Am2CoO4 (space group #2) | r²SCAN+U | saturation magnetic polarisation Js: 1.20 T | P(EF): 83 %